[GGA-PBE] intermetallic AcIr (Cmcm): unit cell volume = 213.0 Å³, number of atoms in the cell = 8
[GGA-PBEsol] Na2SrSiS4 (I-4): unit cell volume = 392.4 Å³, number of formula units Z = 2
[revPBE] columbite CoNb2O6: unit cell volume = 425.5 Å³, number of formula units Z = 4
[MACE-MPA-0+D3(BJ) (machine-learned potential)] InGaAlSb3 (Imm2): cell volume = 367.5 Å³, number of formula units Z = 2
[rMS-RPBEl] intermetallic Co2Pt (P-3m1): unit cell volume (3 atoms) = 37.36 Å³
[HSE] Cl4GeNa2 (Cmmm): conventional cell volume (Z = 2) = 364.8 Å³, volume per atom = 26.06 Å³
[r²SCAN] Au3H4P3 (C2/c): cell volume V (Z = 4) = 700.4 Å³
[r²SCAN] cesium rubidium scandium fluoride Cs2RbScF6 (Fm-3m): unit cell volume = 823.1 Å³, number of atoms in the cell = 40, volume per atom = 20.58 Å³
[r2SCAN+rVV10] INbO2 (Pnma): unit-cell volume (Z = 4) = 308.4 Å³, volume per atom = 19.27 Å³
[GGA-PBEsol] intermetallic MnPt2Ga (Fm-3m): unit-cell volume = 230.8 Å³, number of formula units Z = 4
[HISS] intermetallic CaRu2Al3 (P4/mmm): cell volume V (Z = 1) = 97.27 Å³
[r2SCAN+rVV10] mercury zinc iron selenide Hg8Zn3FeSe12 (P1): unit cell volume (24 atoms) = 637.4 Å³, volume per atom = 26.56 Å³
[HSE] indium gallium nitride InGaN2 (R-3m): unit cell volume (hexagonal axes) = 131.1 Å³, number of formula units Z = 3, volume per atom = 10.92 Å³
[WC] Hg3Mg3Se4Te2 (P3m1): unit cell volume (12 atoms) = 359.8 Å³, volume per atom = 29.98 Å³
[r2SCAN+rVV10] AsOBr (C2): cell volume = 282.0 Å³, number of atoms in the cell = 12
[GGA-PBE] cesium thallium iodide CsTlI2 (P4/mmm): volume of the conventional unit cell = 178.8 Å³, number of atoms in the cell = 4
[vdW-DF3-opt1] silver fluoride AgF3 (R-3c) (remark: doubtful: it relaxed to a cell whose proportions differ from the given one's by over 8%): volume of the conventional unit cell (hexagonal axes) = 354.7 Å³, number of atoms in the cell = 24
[GGA-PBEsol] copper tin antimonide Cu2SnSb (R3m): cell volume (hexagonal axes, 12 atoms) = 233.0 Å³
[r²SCAN] intermetallic SmCd2Ga2 (Pmma): unit cell volume = 213.5 Å³, number of formula units Z = 2
[vdW-DF] Pb2CGe (P3m1): unit-cell volume = 327.4 Å³, number of formula units Z = 3
[MACE-MPA-0 (machine-learned potential)] alpha-cristobalite-like CO2 (P41212): volume of the unit cell (Z = 4) = 96.54 Å³
[HSE06+D3] BSe (C2/m): cell volume (Z = 12) = 378.2 Å³
[r²SCAN] barium erbium bismuth oxide Ba2ErBiO6 (C2/m): unit-cell volume (Z = 2) = 313.0 Å³
[r²SCAN] HfO8SiTi2 (Pm): unit-cell volume = 123.3 Å³, number of formula units Z = 1
[r²SCAN] strontium nickel platinum antimonide SrNiPt4Sb3 (Cmcm): unit cell volume = 749.2 Å³, number of formula units Z = 4
[DFT-LDA] C6HfSi2Ti3 (P3m1): cell volume V (12 atoms) = 146.6 Å³
[r²SCAN] Sc3Ti5Ni8 (Pm-3m): unit cell volume (16 atoms) = 227.4 Å³
[GGA-PBEsol] sodium silver gold carbide Na3Ag2AuC6 (C2/m): volume of the unit cell = 433.3 Å³, number of atoms in the cell = 24, volume per atom = 18.06 Å³
[r²SCAN] Y2RhSnSi (C2/m): volume of the conventional unit cell = 435.4 Å³, number of formula units Z = 4, volume per atom = 21.77 Å³
[HSE] intermetallic Mn5Fe2Co7 (P4/mmm) (remark: doubtful: the cell isn't fully relaxed): volume of the conventional unit cell (Z = 1) = 182.5 Å³, volume per atom = 13.04 Å³
[GGA-PBEsol] intermetallic Pt4AlGa3 (Im-3m): unit cell volume (16 atoms) = 233.6 Å³
[PET-OMat-S (machine-learned potential)] rubidium iron fluoride RbFeF6 (R-3): unit cell volume (hexagonal axes) = 399.5 Å³, number of formula units Z = 3, volume per atom = 16.65 Å³